DFT results

formula & space group & case & theory & result \\
\hline
SrPdCuSb2 & I-4m2, No. 119 & - & r2SCAN & unscreened Drude plasma energy 4.23 eV; minimum principal-axis bare plasma energy ħω_p,min 4.06 eV; lowest plasmon energy ħω_pl 13.18 eV; plasmonic quality factor −ε1/ε2 at 633 nm 0.05; solar-weighted absorptance of an optically thick sample 50 % \\
ScNi2Sb(10-10) slab & P6_3/mmc, No. 194 & 10.9 Å film & HSE06 & DOS near EF (about ±0.2 eV) 0.421 states/eV per atom \\
Li2HPO3·H2O & P21/c & - & r2SCAN+rVV10 & C11 80.8 GPa; C12 36.7 GPa; C13 19.9 GPa; C22 97.9 GPa; C23 15.5 GPa; C33 38.6 GPa \\
SnGeO3 & R-3, No. 148 & - & r2SCAN+rVV10 & theoretical E_gap 2.24 eV \\
BiCoSe & P213 & interstitial H, in the growth that favours it most & r2SCAN with HSE06 band edges & E_form (EF at midgap) 1.06 eV \\
RbNpPo2 & R-3m, No. 166 & - & r2SCAN+rVV10 & me* (DOS) 1.1 mₑ; effective density of states at the conduction band edge at 300 K 3e+19 cm^-3; energy separation to the next conduction band of the same spin 0.01 eV; effective mass of holes 0.63 mₑ; density of states effective mass of holes 1.5 mₑ; Nv at 300 K 4.6e+19 cm^-3 \\
Nd5CuBi3 & P6_3/mcm, No. 193 & - & r2SCAN+rVV10 & resistivity–mean free path product along the worst axis 55.3 ×10⁻¹⁶ Ω m²; current spin polarisation P -4 % \\
Li2Cu7V3Te12 & Cmm2, No. 35 & temperature: 300 & r2SCAN+rVV10 & r2SCAN Boltzmann-transport lattice thermal conductivity κl along the best-conducting direction at 300 K 1.39 W/(m K); average LTC at 300 K excluding isotope scattering, from r2SCAN Boltzmann transport calculations 1.04 W/(m K); four-phonon scattering fraction for heat-carrying modes at 300 K from the Boltzmann transport equation with r2SCAN 22.7 %; Λ at κ_cum/κL = 0.5 (r2SCAN phonon BTE, 300 K) 32.1 nm; a-axis lattice thermal conductivity at 300 K (r2SCAN, phonon BTE) 1.05 W/(m K); κph(300 K) parallel to b from the Peierls–Boltzmann equation at the r²SCAN level 1.39 W/(m K) \\
SnSeS & P6_3mc, No. 186 & at 600 K & r2SCAN+rVV10 & median heat-carrier speed in the least thermally conductive direction 1.4 km s⁻¹; median relaxation time of heat-carrying phonons along the lowest-κ direction 22 ps \\
Be3CdS3Se & R3m, No. 160 & on the lattice of Be3ZnS3Se & r2SCAN & mean distance to the closest neighbouring atom 2.121 Å; average distance from the Cd site to its 4 nearest neighbors 2.482 Å \\
Zn8SeTe7 & P3m1 & -3% biaxial strain in the (10-10) plane, other dimensions held & Stillinger-Weber (force field) & lowest Γ-point phonon frequency excluding acoustic modes (imaginary reported as negative) 24.90 1/cm \\
La2CuFeO6 & R-3, No. 148 & - & r2SCAN+U & saturation magnetization 0.30 T \\
C3H20N4Se10 & Fmm2, No. 42 & - & HSE06+D3(BJ) & theoretical E_gap 1.95 eV \\
Sn5Ge6C & P3m1, No. 156 & - & MS2 & DOS near EF (about ±0.4 eV) 0.173 states/eV per atom \\
LuNbO4 & P2/c & electrons & r2SCAN with spin–orbit coupling & maximum PF/τ at 300 K 11 ×10¹⁰ W/(m K² s); maximum PF/τ at 600 K 20 ×10¹⁰ W/(m K² s); maximum PF/τ at 900 K 24 ×10¹⁰ W/(m K² s) \\
Nb12Pt3In & Pmmm, No. 47 & - & r2SCAN & Vzz at the In nucleus -0.89 ×10²¹ V/m²; EFG asymmetry (In) 0.28; magnitude of CQ(In) 16.6 MHz; highest nuclear quadrupole resonance frequency of indium 2.75 MHz \\